{"compound": "Heusler TiCo2Sn", "space_group": "Fm-3m, #225", "method": "DFT (LDA)", "cell volume V [Å³]": 209.6, "number of formula units Z": 4, "volume per atom [Å³]": 13.10}
{"compound": "In4Sb3N", "space_group": "P-43m, #215", "method": "LAK", "cell volume V [Å³]": 248.3, "number of atoms in the cell": 8}
{"compound": "LaIrAl6", "space_group": "P4/mmm, #123", "method": "DFT (LDA)", "cell volume V (8 atoms) [Å³]": 149.9}
{"compound": "MnTi2Se6", "space_group": "P-31m, #162", "method": "r²SCAN+rVV10", "cell volume V (Z = 1) [Å³]": 197.5}
{"compound": "HfSb2", "space_group": "C2/m", "method": "DFT (r2SCAN)", "cell volume V (48 atoms) [Å³]": 1183, "volume per atom [Å³]": 24.64}
{"compound": "InVO4", "space_group": "Cmmm, #65", "method": "PET-OMat-S (machine-learned potential)", "cell volume V (12 atoms) [Å³]": 141.3}
{"compound": "KScF4", "space_group": "Amm2, #38", "method": "DFT (r2SCAN)", "cell volume V (12 atoms) [Å³]": 207.8}
{"compound": "Cs3OI", "space_group": "Pm-3m, #221", "method": "DFT (r2SCAN)", "cell volume V (Z = 1) [Å³]": 202.3, "volume per atom [Å³]": 40.46}
{"compound": "LuBiO2Se", "space_group": "P21/m, #11", "method": "r²SCAN+D4", "cell volume V (10 atoms) [Å³]": 185.3}
{"compound": "MgP2O6", "space_group": "P-31m, #162", "method": "r²SCAN+D3(BJ)-ATM", "cell volume V (9 atoms) [Å³]": 77.29}
{"compound": "Sc2NiAs", "space_group": "Amm2", "method": "DFT-PBEsol", "cell volume V [Å³]": 137.5, "number of atoms in the cell": 8}
{"compound": "Sc4InBN6", "space_group": "P3m1, #156", "method": "DFT-PBEsol", "cell volume V [Å³]": 157.8, "number of formula units Z": 1, "volume per atom [Å³]": 13.15}
{"compound": "AlBN2", "space_group": "I-42d, #122", "method": "DFT (r2SCAN)", "cell volume V (16 atoms) [Å³]": 127.4}
{"compound": "SnHgS2", "space_group": "P-1, #2", "method": "DFT (r2SCAN)", "cell volume V [Å³]": 193.5, "number of atoms in the cell": 8}
{"compound": "BaSr3Rh4Co4Sn8", "space_group": "I4mm, #107", "method": "DFT-PBEsol", "cell volume V [Å³]": 834.8, "number of formula units Z": 2}
{"compound": "Ni2AgCuIn2", "space_group": "P-6m2, #187", "method": "PET-OMat-S (machine-learned potential)", "cell volume V (6 atoms) [Å³]": 94.95, "volume per atom [Å³]": 15.82}
{"compound": "AgGaTe2", "space_group": "P1, #1", "method": "DFT-PBEsol", "cell volume V [Å³]": 235.4, "number of atoms in the cell": 8}
{"compound": "ScIn3S6", "space_group": "R3, #146", "method": "hybrid DFT (HSE06)", "cell volume V (hexagonal axes, 30 atoms) [Å³]": 656.9}
{"compound": "stannite Cu2ZnSiTe4", "method": "hybrid DFT (HSE06)", "cell volume V [Å³]": 430.7, "number of atoms in the cell": 16, "volume per atom [Å³]": 26.92}
{"compound": "CaAl2TiO6", "space_group": "R32, #155", "method": "DFT-PBE", "cell volume V (hexagonal axes, Z = 3) [Å³]": 298.4}
{"compound": "ZrSe2", "space_group": "R-3m, #166", "method": "rVV10", "cell volume V (hexagonal axes) [Å³]": 240.8, "number of formula units Z": 3}
{"compound": "Nb2Mo5", "space_group": "C2/m, #12", "method": "PET-OMAD-S (machine-learned potential)", "cell volume V [Å³]": 222.4, "number of formula units Z": 2, "volume per atom [Å³]": 15.89}
{"compound": "AcCd2BiO6", "space_group": "R3", "method": "DFT-PBEsol", "cell volume V (hexagonal axes, Z = 3) [Å³]": 455.5}
{"compound": "FeCo2Ni", "space_group": "P4/mmm", "method": "PET-OMat-S (machine-learned potential)", "cell volume V [Å³]": 44.05, "number of atoms in the cell": 4, "volume per atom [Å³]": 11.01}
{"compound": "B20 MnSi", "method": "MACE-MPA-0 (machine-learned potential)", "cell volume V [Å³]": 94.13, "number of formula units Z": 4}
{"compound": "dhcp Al", "method": "revPBE", "cell volume V [Å³]": 65.55, "number of atoms in the cell": 4}
{"compound": "Ga2Al2Te3S3", "space_group": "Cm", "method": "optB86b-vdW", "cell volume V [Å³]": 486.1, "number of formula units Z": 2}
{"compound": "RuVF6", "space_group": "P-1, #2", "method": "r²SCAN+U", "cell volume V [Å³]": 98.72, "number of atoms in the cell": 8}
{"compound": "GaAlCl4", "space_group": "Pnma, #62", "method": "r²SCAN+D4", "cell volume V [Å³]": 659.5, "number of atoms in the cell": 24}
{"compound": "Pt3Sn", "space_group": "P63/mmc, #194", "method": "revTPSS", "cell volume V [Å³]": 129.0, "number of formula units Z": 2}
{"compound": "A15 Mo3Ge", "method": "mBEEF", "cell volume V (Z = 2) [Å³]": 117.8}
{"compound": "TaCu", "space_group": "P21/m", "method": "DFT (r2SCAN)", "cell volume V (4 atoms) [Å³]": 59.18}